Compound & Symmetry & Functional & Result \\
\hline
Na$_2$PdAs$_2$ & Cmcm & PBE & volume of the conventional unit cell (20 atoms) 467.4 Å³; volume per atom 23.37 Å³ \\
AgSb2Br12 & P-1 & vdW-DF2 & volume of the conventional unit cell (Z = 1) 511.6 Å³ \\
Hg2Si2S3Te3 & C2/m & rev-vdW-DF2 & volume of the conventional unit cell 502.3 Å³; number of atoms in the cell 20; volume per atom 25.12 Å³ \\
marcasite iron disulphide & - & r2SCAN & volume of the conventional unit cell (Z = 2) 80.83 Å³ \\